DFT results

## GaRhRuTa in I-4m2
DFT (PBEsol) results
volume of the conventional unit cell (Z = 2): 116.0 Å³

## Hf2NCl in P-6m2
PET-OMat-S (machine-learned potential) results
volume of the conventional unit cell: 59.49 Å³
number of formula units Z: 1
volume per atom: 14.87 Å³

## Al<sub>2</sub>GaP<sub>3</sub> in Imm2
vdW-DF3-opt2 results
volume of the conventional unit cell (Z = 2): 247.1 Å³

## Ba4Zn in I4/mmm
r2SCAN meta-GGA results
volume of the conventional unit cell: 525.4 Å³
number of formula units Z: 2
volume per atom: 52.54 Å³

## TiMnCuS<sub>4</sub> in Imma
r2SCAN meta-GGA results
volume of the conventional unit cell (Z = 4): 497.3 Å³
volume per atom: 17.76 Å³

## PdMn<sub>2</sub>Ti<sub>3</sub> in P4/mmm
DFT (PBEsol) results
volume of the conventional unit cell: 80.93 Å³
number of formula units Z: 1
volume per atom: 13.49 Å³

## Co<sub>6</sub>TaHfSc<sub>4</sub> in I4/mmm
r2SCAN meta-GGA results
volume of the conventional unit cell (24 atoms): 370.6 Å³

## ordered In<sub>0.5</sub>Al<sub>0.5</sub>N in Pm
DFT (PBEsol) results
volume of the conventional unit cell: 125.7 Å³
number of atoms in the cell: 12

## Ba(OH)<sub>2</sub> (barium hydroxide) in P6<sub>3</sub>mc
r²SCAN+rVV10 results
volume of the conventional unit cell: 127.8 Å³
number of formula units Z: 2

## PbGe<sub>2</sub>C in P3m1
vdW-DF results
volume of the conventional unit cell (Z = 1): 91.05 Å³
volume per atom: 22.76 Å³

## Sn<sub>2</sub>Ga<sub>3</sub>FeSc<sub>3</sub> in P-62m
r2SCAN meta-GGA results
volume of the conventional unit cell: 172.4 Å³
number of formula units Z: 1

## WNb<sub>5</sub> in C2/m
HSE12s results
volume of the conventional unit cell (Z = 2): 208.9 Å³
volume per atom: 17.41 Å³